Task: estimate the PBEsol result for CO2Zr6 (space group P-31m).
Answer: elastic constant C33 288.0 GPa, elastic constant C44 59.77 GPa, Poisson's ratio (Hill average) 0.319, longitudinal speed of sound in a polycrystal 6.192 km/s, transverse speed of sound in a polycrystal 3.193 km/s and elastic Debye temperature 424.3 K

Task: estimate the LDA result for As2Se3 (space group P-3m1).
Answer: elastic constant C33 56.17 GPa, elastic constant C44 9.60 GPa and Poisson's ratio (Hill average) 0.301
Experiment gives As2Se3 (amorphous) a Poisson's ratio of 0.29.

Q: What does r2SCANh give for barite (barium sulfate)?
A: The elastic constant C33 is 112 GPa, the elastic constant C44 is 7.2 GPa and the elastic constant C66 is 25.4 GPa.

Task: estimate the PBEsol result for Al3O6Y (space group R-3).
Answer: elastic constant C33 299.1 GPa, elastic constant C44 70.76 GPa, highest zone-centre vibration of the computed cell 699.8 cm⁻¹, Poisson's ratio (Hill average) 0.255, longitudinal speed of sound in a polycrystal 8.664 km/s and transverse speed of sound in a polycrystal 4.966 km/s

Task: estimate the r²SCAN result for BaSrSnGeN4 (space group I-4).
Answer: elastic constant C33 96.07 GPa, elastic constant C44 53.57 GPa, energy of mixing from BaSrSn2N4 and BaSrGe2N4 in the I-4 structure 17.75 meV/atom, Poisson's ratio (Hill average) 0.318, longitudinal speed of sound in a polycrystal 5.147 km/s and transverse speed of sound in a polycrystal 2.659 km/s

Task: estimate the HSEsol result for europium hexaboride (EuB6) (space group Pm-3m).
Answer: elastic constant C33 459 GPa, elastic constant C44 73.5 GPa and elastic constant C66 73.5 GPa
In experiments on EuB6 (Pm-3m), the C44 is 60 GPa (single crystal, 200 K, ultrasonic).

Task: estimate the GFN1-xTB (tight binding) result for C6Si5Zr (space group R3).
Answer: elastic constant C33 327.5 GPa, elastic constant C44 73.77 GPa, Poisson's ratio (Hill average) 0.300, longitudinal speed of sound in a polycrystal 9.226 km/s, transverse speed of sound in a polycrystal 4.934 km/s and elastic Debye temperature 716.4 K

Q: What does PBEsol give for Ga3Ge2NiSc3 (space group P-62m)?
A: The elastic constant C33 is 190.3 GPa, the elastic constant C44 is 85.79 GPa, the Poisson's ratio (Hill average) is 0.265, the longitudinal speed of sound in a polycrystal is 5.377 km/s, the transverse speed of sound in a polycrystal is 3.040 km/s and the elastic Debye temperature is 396.0 K.